DFT results

Within HSE06+D3, Ag2RhSiSe5 in C2/m is found to have a unit-cell volume of 1573 Å³ and a number of formula units Z of 8.